Calculated properties

## LiSmGe (P-62m), electron carriers
hybrid DFT (HSE06) results
Seebeck coefficient at 900 K (doping 1e+20 per cm³): -68 μV/K
Seebeck coefficient at 900 K (doping 1e+21 per cm³): -31 μV/K

## La3RhPd2In3 (P-62m)
DFT (r2SCAN) results
wavelength (dip in reflectance): 420 nm
reflectance (dip in reflectance): 43 %

## Mg3MoH6 (R-3)
DFT (r2SCAN) results
energy above hull: 62 meV/atom
cohesive energy: 2.65 eV/atom
density: 3.06 g/cm³

## Tb2GaAlO6 (P21/c)
hybrid DFT (HSE06) results
static dielectric constant: 17.4

## SmPdAs (P63mc)
DFT (r2SCAN) results
mean Bader basin volume (Sm): 18.2 Å³
mean Bader basin volume (Pd): 21.0 Å³
mean Bader basin volume (As): 23.1 Å³

## Hg3Bi4Sb2 (C2/c)
DFT (r2SCAN) results
density: 9.39 g/cm³
energy above competing phases: 52 meV/atom
cohesive energy: 1.69 eV/atom
states at Fermi level: 0.20 per eV per atom

## VP3 (Imm2)
DFT (r2SCAN) results
mean Bader basin volume (V): 9.2 Å³
mean Bader basin volume (P): 15.8 Å³

## CsNiBr3 (cesium nickel bromide) (P63/mmc), (11-20)-oriented surface, half a plane of CsNiBr termination above Br, from the bulk band edges
hybrid DFT (HSE06) results
surface ionization energy: 6.29 eV

## In2Al2PSb3 (R3m)
hybrid DFT (HSE06) results
formation energy: -0.25 eV per atom

## amorphous silicon yttrium oxynitride (Si0.72Y0.28O0.46N0.933)
r2SCAN+rVV10 results
remark: a learned potential made the glass
density: 3.681 g/cm³
Young's modulus: 154.888 GPa
mean coordination of the cations: 4.661
mean bond length: 1.981 Å
formation energy: -1.926 eV/atom

## changchengite (BiIrS)
r2SCAN + spin-orbit coupling results
remark: The undoped crystal's own electrons and holes change the coefficient by 10 μV/K or more up to 10¹⁹ per cm³ at 900 K, and the second set's often at heavier doping and lower temperature too. Those values hang on the gap, and on giving electrons and holes the same relaxation time. r2SCAN usually makes a gap too narrow. HSE06 gives these bands a gap of 1.20 eV
undoped carriers of each sign (600 K): 7.7e+16 per cm³
undoped carriers of each sign (900 K): 2.3e+18 per cm³

## Sc2O3 (scandia), F diffusing interstitially, bixbyite, -1 charge state
RPA+ on r2SCAN's orbitals results
remark: this method missed its lab check
migration barrier (in all three dimensions): 2.17 eV

## CoPtNi3 (R3m)
PET-OMat-S (machine-learned potential) results
bulk modulus: 210 GPa

## Nb5CN4 (R-3m), at 5 GPa
DFT-PBEsol results
density of states within about 0.2 eV of the Fermi level: 0.424 states/eV per atom

## C5H6N2O2S (P-1)
r2SCAN+rVV10 results
shear modulus: 5.1 GPa
Young's modulus: 13.7 GPa
Poisson ratio: 0.34
density: 1.70 g/cm³
hydrostatic bulk modulus: 13.2 GPa
universal anisotropy index: 5.5

## LiAlSe2 (lithium aluminum selenide) (I-42d), (110)-oriented surface
DFT (r2SCAN) results
surface ionization energy: 6.37 eV